First-principles data

When Hg2GeS4 in I-4 (start: r²SCAN) is calculated with GW (G0W0 from r2SCAN), the calculated Eg is 2.13 eV.
We ran DFT-PBEsol on NaZnAs in #129 and found that its calculated Eg is 0.42 eV.
We ran DFT-HSE06 on cubic BN and found that its calculated Eg is 5.80 eV. In experiments on it, the band gap is 6.1 eV (zinc blende, indirect).
When SrAl2Ga2 in #164 is calculated with DFT-r2SCAN, the calculated Eg is 0.00 eV.